[r²SCAN] distrontium nitride (Sr2N) (space group R-3m, No. 166): volume of the unit cell (hexagonal axes, Z = 3) = 269.1 Å³
[PET-MAD-S 1.6 (machine-learned potential)] tantalum niobium carbide Ta5NbC3 (space group Cm, No. 8): cell volume = 249.7 Å³, number of atoms in the cell = 18
[MACE-MPA-0 (machine-learned potential)] palladium zinc tin germanide Pd3Zn3SnGe (space group Pm, No. 6): unit-cell volume (Z = 1) = 127.8 Å³, volume per atom = 15.98 Å³
[HSE12s] gold bismuth fluoride AuBiF4 (space group I4_1/amd, No. 141): volume of the conventional unit cell = 375.1 Å³, number of formula units Z = 4
[r²SCAN] SrCoGe2O6 (space group C2/c): cell volume V (Z = 4) = 501.8 Å³
[r2SCAN+rVV10] La3SbSe2 (space group P-3m1): unit-cell volume = 181.6 Å³, number of formula units Z = 1, volume per atom = 30.26 Å³
[LAK] strontium lutetium iron oxide Sr2LuFeO6 (space group Fm-3m, No. 225): volume of the unit cell = 520.3 Å³, number of formula units Z = 4
[r²SCAN] Ta3Al2N (space group P4132): unit-cell volume = 343.7 Å³, number of atoms in the cell = 24
[PBEsol] fluorite-type silicon(IV) oxide (space group Fm-3m, No. 225): unit cell volume (Z = 4) = 94.71 Å³
[r²SCAN] BaZr4Tc3Bi (space group P4/nmm): unit cell volume = 424.4 Å³, number of atoms in the cell = 18, volume per atom = 23.58 Å³
[r2SCAN+rVV10] bismuth trioxide (Bi2O3) (space group C2/c, No. 15): cell volume V = 690.4 Å³, number of atoms in the cell = 40
[r²SCAN] Be3Zn3SeTe5 (space group P3m1, No. 156): cell volume = 295.5 Å³, number of formula units Z = 1
[r²SCAN] Au3AlSn (space group C2/m): cell volume (20 atoms) = 424.0 Å³
[r²SCAN] cobalt zirconium silicide Co2ZrSi2 (space group I4/mmm, No. 139): unit cell volume = 132.8 Å³, number of formula units Z = 2
[r2SCAN+rVV10] potassium barium uranium selenide K2Ba2USe6 (space group C2/m, No. 12): conventional cell volume (22 atoms) = 780.3 Å³
[r²SCAN] K3Sc(O2)3 (space group R-3c, No. 167): unit cell volume (hexagonal axes, 60 atoms) = 1067 Å³, volume per atom = 17.79 Å³